DFT results

SrCa4P8 [C2/m], Ge on P's site, site 4i at 0.45 0 0.34, in the growth that favours it most
functional: r²SCAN with HSE06 band edges
remark: further charges may be stable
energy of formation for net charge +1 with the electron chemical potential at the VBM: 0.82 eV
energy of formation for net charge -1 with the electron chemical potential at the VBM: 1.11 eV

strontium gallate (SrGa2O4) [P21], H(i) defect, in the growth environment that most promotes this defect
functional: r²SCAN with HSE06 band edges
energy of formation for net charge +1 with the electron chemical potential at the VBM: -2.25 eV
energy of formation for net charge -1 with the electron chemical potential at the VBM: 5.69 eV

Ba4B2ON4 [Cmce], O(N) defect, in the growth environment that most promotes this defect
functional: r²SCAN with HSE06 band edges
energy of formation for net charge +1 with the electron chemical potential at the VBM: -1.62 eV
energy of formation for net charge -1 with the electron chemical potential at the VBM: 4.87 eV

Zn5TeSe4 [I-4m2], interstitial Te, in the growth that favours it most
functional: r²SCAN with HSE06 band edges
remark: further charges may be stable
energy of formation for net charge +2 with the electron chemical potential at the VBM: 1.95 eV
energy of formation for net charge +1 with the electron chemical potential at the VBM: 2.56 eV

Ba3SrTi4O12 [I4mm], Ti vacancy, in the growth that favours it most
functional: r²SCAN with HSE06 band edges
remark: further charges may be stable; By its imaginary polar vibration the perfect crystal would distort at 0 K, and these numbers are for the undistorted form
energy of formation for net charge +2 with the electron chemical potential at the VBM: 3.42 eV
energy of formation for net charge +1 with the electron chemical potential at the VBM: 3.73 eV
energy of formation for net charge 0 with the electron chemical potential at the VBM: 4.76 eV
energy of formation for net charge -1 with the electron chemical potential at the VBM: 5.90 eV
energy of formation for net charge -2 with the electron chemical potential at the VBM: 7.49 eV
energy of formation for net charge -4 with the electron chemical potential at the VBM: 8.57 eV

hexagonal delafossite copper scandium oxide, Zr(Sc) defect, in the growth environment that most promotes this defect
functional: r²SCAN with HSE06 band edges
energy of formation for net charge +1 with the electron chemical potential at the VBM: -0.26 eV
energy of formation for net charge 0 with the electron chemical potential at the VBM: 2.33 eV
energy of formation for net charge -1 with the electron chemical potential at the VBM: 4.70 eV

Zn2P2S6 [C2/m], P vacancy, in the growth that favours it most
functional: r²SCAN+rVV10 with HSE06 band edges
energy of formation for net charge +3 with the electron chemical potential at the VBM: 1.33 eV
energy of formation for net charge +2 with the electron chemical potential at the VBM: 1.19 eV
energy of formation for net charge +1 with the electron chemical potential at the VBM: 0.78 eV
energy of formation for net charge 0 with the electron chemical potential at the VBM: 2.51 eV
energy of formation for net charge -1 with the electron chemical potential at the VBM: 4.44 eV
energy of formation for net charge -2 with the electron chemical potential at the VBM: 6.75 eV

TlNdS2 [R-3m], V(Nd) defect, in the growth environment that most promotes this defect
functional: r²SCAN+rVV10 with HSE06 band edges
remark: further charges may be stable
energy of formation for net charge +1 with the electron chemical potential at the VBM: 2.68 eV
energy of formation for net charge -2 with the electron chemical potential at the VBM: 2.81 eV
energy of formation for net charge -3 with the electron chemical potential at the VBM: 2.89 eV

iron trigallide (FeGa3) [P42/mnm], B(Ga) defect, Wyckoff position 4c at (0, 0.5, 0), growth conditions giving the defect its lowest formation energy
functional: r²SCAN with HSE06 band edges
energy of formation for net charge 0 with the electron chemical potential at the VBM: 1.60 eV

SrSnV2O8 [C2/c], F(O) defect, at (0.04, 0.28, 0.09), Wyckoff 8f, defect E_form minimized over allowed chemical potentials
functional: r²SCAN with HSE06 band edges
energy of formation for net charge +1 with the electron chemical potential at the VBM: -2.12 eV
energy of formation for net charge 0 with the electron chemical potential at the VBM: 1.24 eV

CsNa8B21O36 [I-4], F(O) defect, Wyckoff position 8g (0.1, 0.79, 0.96), chemical potential limit giving the lowest defect formation energy
functional: r²SCAN with HSE06 band edges
energy of formation for net charge +1 with the electron chemical potential at the VBM: -2.89 eV
energy of formation for net charge 0 with the electron chemical potential at the VBM: 2.95 eV
energy of formation for net charge -1 with the electron chemical potential at the VBM: 6.98 eV

Li2SrGeS4 [I-42m], Ge on Li's site, in the growth that favours it most
functional: r²SCAN with HSE06 band edges
remark: further charges may be stable
energy of formation for net charge +3 with the electron chemical potential at the VBM: -1.62 eV
energy of formation for net charge +2 with the electron chemical potential at the VBM: -1.13 eV
energy of formation for net charge +1 with the electron chemical potential at the VBM: -0.74 eV
energy of formation for net charge 0 with the electron chemical potential at the VBM: 1.79 eV
energy of formation for net charge -1 with the electron chemical potential at the VBM: 4.92 eV

CaGeO3 [P-1], V on Ge's site, site 2i at 0.28 0.77 0.5, in the growth that favours it most
functional: r²SCAN with HSE06 band edges
energy of formation for net charge +1 with the electron chemical potential at the VBM: -2.69 eV
energy of formation for net charge 0 with the electron chemical potential at the VBM: 0.64 eV
energy of formation for net charge -1 with the electron chemical potential at the VBM: 5.47 eV
energy of formation for net charge -2 with the electron chemical potential at the VBM: 9.88 eV

CaCuAs [P63/mmc], interstitial As, in the growth that favours it most
functional: r²SCAN with HSE06 band edges
remark: further charges may be stable
energy of formation for net charge 0 with the electron chemical potential at the VBM: 1.38 eV
energy of formation for net charge -1 with the electron chemical potential at the VBM: 1.38 eV
energy of formation for net charge -2 with the electron chemical potential at the VBM: 1.80 eV
energy of formation for net charge -3 with the electron chemical potential at the VBM: 2.36 eV

SrSbS2F [P-1], S(F) defect, 2i site at (0.0, 0.25, 1.0), under the growth conditions most favorable for the defect
functional: r²SCAN+rVV10 with HSE06 band edges
remark: further charges may be stable
energy of formation for net charge 0 with the electron chemical potential at the VBM: 2.69 eV
energy of formation for net charge -1 with the electron chemical potential at the VBM: 4.08 eV

Zn3GaAlSe6 [R3], Li(Zn) defect, in the growth environment that most promotes this defect
functional: r²SCAN with HSE06 band edges
remark: further charges may be stable
energy of formation for net charge +1 with the electron chemical potential at the VBM: 1.54 eV
energy of formation for net charge 0 with the electron chemical potential at the VBM: 0.70 eV
energy of formation for net charge -1 with the electron chemical potential at the VBM: 1.54 eV

ZnBe3Se4 [P-43m], N(Se) defect, in the growth environment that most promotes this defect
functional: r²SCAN with HSE06 band edges
energy of formation for net charge 0 with the electron chemical potential at the VBM: 2.82 eV
energy of formation for net charge -1 with the electron chemical potential at the VBM: 3.01 eV

ordered W0.5Mo0.5S2 [P-3m1], W(Mo) defect, in the growth environment that most promotes this defect
functional: r²SCAN+rVV10 with HSE06 band edges
energy of formation for net charge 0 with the electron chemical potential at the VBM: 0.03 eV

wurtzite-derived Mg2SbN3, H(i) defect, in the growth environment that most promotes this defect
functional: r²SCAN with HSE06 band edges
energy of formation for net charge +1 with the electron chemical potential at the VBM: -0.93 eV
energy of formation for net charge 0 with the electron chemical potential at the VBM: 1.73 eV
energy of formation for net charge -1 with the electron chemical potential at the VBM: 4.85 eV

Mg6SnO8 [Fm-3m], Al(Sn) defect, in the growth environment that most promotes this defect
functional: r²SCAN with HSE06 band edges
remark: further charges may be stable; The perfect crystal gains by a distortion that a defect or a carrier set off in another calculation, so it is probably unstable at 0 K, and these numbers are for the undistorted form
energy of formation for net charge -1 with the electron chemical potential at the VBM: 2.23 eV

CuTiPSe5 [P-1], Cu(Ti) defect, 2i site at (0.23, 0.5, 0.5), under the growth conditions most favorable for the defect
functional: r²SCAN+rVV10 with HSE06 band edges
remark: further charges may be stable
energy of formation for net charge 0 with the electron chemical potential at the VBM: 1.33 eV
energy of formation for net charge -1 with the electron chemical potential at the VBM: 1.38 eV
energy of formation for net charge -2 with the electron chemical potential at the VBM: 2.10 eV
energy of formation for net charge -3 with the electron chemical potential at the VBM: 3.29 eV

SrAl2S4 [Fddd], Mn on Al's site, site 32h at 0.08 0.3 0.25, in the growth that favours it most
functional: r²SCAN with HSE06 band edges
remark: further charges may be stable
energy of formation for net charge -1 with the electron chemical potential at the VBM: 2.33 eV
energy of formation for net charge -2 with the electron chemical potential at the VBM: 7.69 eV
energy of formation for net charge -3 with the electron chemical potential at the VBM: 12.65 eV

strontium orthogermanate (Sr2GeO4) [P21/c], V(O) defect, lattice site 4e (0.33, 0.75, 0.31), growth environment where the defect forms most readily
functional: r²SCAN with HSE06 band edges
energy of formation for net charge 0 with the electron chemical potential at the VBM: 0.15 eV

Au3ScO6 [P-1], interstitial Sc, in equilibrium with the phases into which the crystal would decompose
functional: r²SCAN with HSE06 band edges
remark: further charges may be stable
energy of formation for net charge +1 with the electron chemical potential at the VBM: 3.10 eV